Simulation summary

RhIrO4 in Cmmm | DFT-r2SCAN | optical dielectric constant (real part, 633 nm): 3.1 | dielectric loss factor ε″ at 633 nm wavelength: 5.1
WMo3 in R-3m | DFT-r2SCAN | optical dielectric constant (real part, 633 nm): 4.7 | dielectric loss factor ε″ at 633 nm wavelength: 32